When CrRhF6 (R-3) is calculated with r2SCAN+U, the cell volume (hexagonal axes) is 279.1 Å³, the number of formula units Z is 3 and the volume per atom is 11.63 Å³. We ran PET-OMat-S (machine-learned potential) on 3R-AgGaO2 and found that its conventional cell volume (hexagonal axes, Z = 3) is 150.1 Å³. We ran LDA on BaSrAlTaO6 (No. 216) and found that its cell volume V is 474.4 Å³ and its number of formula units Z is 4. When Mg3Zn2In2 (C2/m) is calculated with r2SCAN, the cell volume is 291.6 Å³ and the number of formula units Z is 2. When TiMnO3 (R3c) is calculated with rigid-ion Morse (force field), the unit cell volume (hexagonal axes, 30 atoms) is 322.6 Å³. When Gd3Sn7 (No. 65) is calculated with r2SCAN, the conventional cell volume is 528.1 Å³ and the number of atoms in the cell is 20. When In4SnC2S (No. 187) is calculated with PBEsol, the unit cell volume (8 atoms) is 144.1 Å³. We ran PBEsol on YIn3O6 (No. 146) and found that its unit-cell volume (hexagonal axes) is 394.5 Å³, its number of atoms in the cell is 30 and its volume per atom is 13.15 Å³. When ZrScNi4Si4 (No. 65) is calculated with PBEsol, the cell volume (Z = 2) is 269.5 Å³. We ran PET-OMat-S (machine-learned potential) on YTlPbI6 (No. 149) and found that its cell volume (9 atoms) is 437.3 Å³ and its volume per atom is 48.59 Å³. When BaPb2N2 (P-3m1) is calculated with SCAN, the cell volume is 110.6 Å³, the number of formula units Z is 1 and the volume per atom is 22.11 Å³. We ran r2SCAN on Mn2FeSi (No. 216) (remark: not the ground state) and found that its cell volume is 191.8 Å³ and its number of formula units Z is 4. When Sm16WZn7Sb32 (I-42m) is calculated with r2SCAN+rVV10, the conventional cell volume is 3006 Å³, the number of atoms in the cell is 112 and the volume per atom is 26.84 Å³. When CrTi2O7 (No. 2) is calculated with r2SCAN+rVV10, the volume of the unit cell (Z = 2) is 245.2 Å³. We ran HSE06 on Na23AuSi12O36 (No. 1) and found that its unit cell volume (72 atoms) is 947.5 Å³ and its volume per atom is 13.16 Å³. We ran PBE on ordered Hf0.5Zr0.5Si0.5Ge0.5O4 (No. 119) and found that its cell volume V is 279.0 Å³ and its number of atoms in the cell is 24. We ran r2SCAN+D3(BJ) on Hf2SSe2Te (No. 156) and found that its unit cell volume is 154.8 Å³ and its number of formula units Z is 1. When Ga4PAs3 (I-42m) is calculated with PBE+D3(BJ), the cell volume is 357.9 Å³ and the number of formula units Z is 2. We ran MACE-MPA-0 (machine-learned potential) on Mg2Zn2S3Se (No. 35) and found that its volume of the unit cell is 361.6 Å³ and its number of formula units Z is 2. When YCu2BiO2Se2 (Cm) is calculated with r2SCAN, the volume of the unit cell is 807.9 Å³ and the number of formula units Z is 6. We ran HSE06 on double perovskite Ba2LuSbO6 and found that its volume of the unit cell (40 atoms) is 584.0 Å³. When TiCu3Al2 (No. 194) is calculated with r2SCAN, the volume of the conventional unit cell (12 atoms) is 161.8 Å³ and the volume per atom is 13.49 Å³. When KLi3Fe(C2O4)3 (No. 167) is calculated with r2SCAN+U, the cell volume (hexagonal axes) is 1690 Å³ and the number of atoms in the cell is 138. We ran PBEsol on ordered Ba0.5Sr0.5MgSi (No. 99) and found that its volume of the unit cell is 157.8 Å³ and its number of atoms in the cell is 6. When Cs3UI2Cl6 (No. 12) is calculated with r2SCAN+U, the unit cell volume is 1055 Å³ and the number of formula units Z is 2. When Pt3AuZn4 (No. 123) is calculated with MACE-MPA-0 (machine-learned potential), the volume of the conventional unit cell (Z = 1) is 119.5 Å³. When VZr2N3 (No. 139) is calculated with MACE-MPA-0 (machine-learned potential) (remark: not the ground state), the volume of the conventional unit cell (Z = 2) is 136.5 Å³. When CoPO3F (P63mc) is calculated with r2SCAN+rVV10, the cell volume is 133.6 Å³, the number of atoms in the cell is 12 and the volume per atom is 11.13 Å³. When Na4LiF5 (R-3m) is calculated with r2SCAN, the conventional cell volume (hexagonal axes, 30 atoms) is 338.7 Å³. When CaLa4Al2 (No. 166) is calculated with r2SCAN, the cell volume V (hexagonal axes, Z = 3) is 667.8 Å³ and the volume per atom is 31.80 Å³. When CaAlO(BO3) (No. 37) is calculated with r2SCAN, the unit-cell volume (56 atoms) is 723.5 Å³. When Ca2Mg3Ag (No. 166) is calculated with PBEsol, the cell volume (hexagonal axes, Z = 3) is 455.6 Å³.